Within r²SCAN+rVV10, C12H8Br2FeN4 [Pnnm] is found to have a 1s-projected electron count per H site in the occupied bands of 0.6, a normalized first moment of the occupied H 1s projected density of states about the VBM of -7.31 eV, a 4p-projected electron count per Br site in the occupied bands of 5.6 and a normalized first moment of the occupied Br 4p projected density of states about the VBM of -3.05 eV.